BiSc₂Se₃I₃ (Pmmn) by r²SCAN+D4 -> crystal density 5.02 g/cm^3
HfIrBe (P-62m) by DFT (PBEsol) -> crystal density 15.18 g/cm^3, D(EF) 0.47 per eV per atom
YCd₂ (Cmmm) by DFT (r2SCAN) -> crystal density 7.11 g/cm^3, energy above the lowest-energy combination of other phases 102 meV/atom, cohesive energy of the solid 2.37 eV/atom, D(EF) 0.63 per eV per atom
LiAlSn₅ (Imm2) by DFT (r2SCAN) -> crystal density 5.04 g/cm^3, energy above the lowest-energy combination of other phases 12 meV/atom, cohesive energy of the solid 3.15 eV/atom
PdCl2 (C2/m) by DFT (r2SCAN) -> crystal density 3.97 g/cm^3, energy above the lowest-energy combination of other phases 33 meV/atom, cohesive energy of the solid 2.87 eV/atom; vs experimental value: PdCl2 (phase not stated): density = 4 g/cm³ (291 K), cohesive energy = 2.83 eV per atom (heats of formation)
LiPbF₃ (P6₃) by r²SCAN+rVV10 -> crystal density 7.37 g/cm^3, energy above the lowest-energy combination of other phases 32 meV/atom, cohesive energy of the solid 4.28 eV/atom
AgCrSe₂ (R3m) by DFT (r2SCAN) -> crystal density 6.23 g/cm^3, energy above the lowest-energy combination of other phases -9 meV/atom, cohesive energy of the solid 3.43 eV/atom
K2CaPbO4 (C2/m) by DFT (r2SCAN) -> crystal density 5.16 g/cm^3, energy above the lowest-energy combination of other phases -15 meV/atom, cohesive energy of the solid 4.12 eV/atom
LiCrC (F-43m) by DFT (PBE) -> crystal density 4.24 g/cm^3, energy above the lowest-energy combination of other phases 290 meV/atom, cohesive energy of the solid 4.31 eV/atom, D(EF) 0.43 per eV per atom
Rb4OF2 (Cmmm) by DFT (r2SCAN) -> crystal density 3.50 g/cm^3, energy above the lowest-energy combination of other phases 29 meV/atom
Cs₂As₃ (Fmmm) by r²SCAN+rVV10 -> crystal density 4.19 g/cm^3, energy above the lowest-energy combination of other phases -33 meV/atom, cohesive energy of the solid 2.74 eV/atom
Ga₂O₃ (R3m) by r²SCAN+rVV10 -> crystal density 5.68 g/cm^3, cohesive energy of the solid 4.92 eV/atom; vs experimental value: Ga2O3 (α, R-3c): density = 6480 kg/m³; Ga2O3 (β, monoclinic, C2/m): cohesive energy = 4.9031 eV per atom (0 K)
AuSi (Cmcm) by DFT (r2SCAN) -> crystal density 10.42 g/cm^3, cohesive energy of the solid 3.82 eV/atom, D(EF) 0.293 per eV per atom
NpB₄ (P4/mbm) by DFT (r2SCAN) -> crystal density 9.03 g/cm^3, energy above the lowest-energy combination of other phases -105 meV/atom, cohesive energy of the solid 6.42 eV/atom, D(EF) 0.21 per eV per atom
Pd₃Ga (I4/mmm) by DFT (r2SCAN) -> crystal density 11.02 g/cm^3, energy above the lowest-energy combination of other phases 38 meV/atom, cohesive energy of the solid 4.25 eV/atom, D(EF) 0.36 per eV per atom
CsAc(CO₃)₂ (R-3m) by DFT (r2SCAN) -> crystal density 4.39 g/cm^3, cohesive energy of the solid 5.92 eV/atom
CsCrCl₃ (C2/c) by r²SCAN+U -> crystal density 3.36 g/cm^3, energy above the lowest-energy combination of other phases -25 meV/atom
Zn₂PoO₃Cl₂ (P2₁/m) by r²SCAN+rVV10 -> crystal density 5.62 g/cm^3, cohesive energy of the solid 3.48 eV/atom
K₂Li₄Te₃ (P4/nmm) by DFT (r2SCAN) -> crystal density 3.26 g/cm^3, energy above the lowest-energy combination of other phases 5 meV/atom, cohesive energy of the solid 2.89 eV/atom
Zr3Te (I-4) by DFT (r2SCAN) -> crystal density 7.25 g/cm^3, energy above the lowest-energy combination of other phases -20 meV/atom, cohesive energy of the solid 5.41 eV/atom, D(EF) 0.70 per eV per atom
B20 PdAl by DFT (r2SCAN) -> crystal density 7.70 g/cm^3, energy above the lowest-energy combination of other phases -92 meV/atom, cohesive energy of the solid 4.77 eV/atom, D(EF) 0.25 per eV per atom; vs experimental value: PdAl (rhombohedral, R-3): density = 7.75 g/cm³ (298 K, X-ray density, X-ray diffraction)
VMoCSi (P3m1) by DFT (PBEsol) -> crystal density 6.648 g/cm^3, mean nearest-neighbour (NN) spacing 2.223 Å, a-axis length 2.855 Å, cell length c 6.619 Å, ⟨dNN⟩ (V site, 3-fold coordination) 2.098 Å
rhombohedral GaF₃ by DFT (r2SCAN) -> crystal density 4.57 g/cm^3, energy above the lowest-energy combination of other phases -1028 meV/atom, cohesive energy of the solid 4.27 eV/atom; vs experimental value: density = 4.47 g/cm³ (trigonal, heated in F2 at 630 C), cohesive energy = 4.35 eV per atom (heats of formation)
CuHgCl3 (C2/c) by r²SCAN+rVV10 -> crystal density 5.37 g/cm^3, energy above the lowest-energy combination of other phases 35 meV/atom, cohesive energy of the solid 2.50 eV/atom